orthorhombic B2O3 (Pbcn) (temperature: 300, bands: hse06, carriers: electrons, doping: 19) was studied in AMSET (r²SCAN's bands fitted to HSE06's, with spin-orbit coupling), where its mobility of electrons at 300 K by AMSET along the second-best axis equals 519 cm²/(V s), its share of polar phonons in the pure crystal's scattering of electrons at 300 K equals 49 %, its rate at which polar phonons scatter electrons in the pure crystal at 300 K equals 3.0 per ps and its conductivity with 10¹⁹ electrons per cm³ at 300 K by AMSET equals 128 S/cm.

Within PET-OMAD-S (machine-learned potential), tetragonal Hf3Pt4 (I4/mmm) is found to have a lowest optical phonon at the zone centre (negative if imaginary) of 56.06 cm⁻¹.

trigonal BiNiTeO6 (P-31c) was studied in r2SCAN, where its Curie temperature equals 205 K, its mean field temperature equals 241 K, its Curie Weiss temperature equals 241 K and its magnon bandwidth equals 185 meV.

hexagonal NaLa2(CO3)3F (P-6m2) was studied in r2SCAN, where its mean on site force constant (Na) equals 53 N/m, its mean on site force constant (La) equals 194 N/m, its mean on site force constant (C) equals 903 N/m, its mean on site force constant (O) equals 388 N/m and its mean on site force constant (F) equals 68 N/m.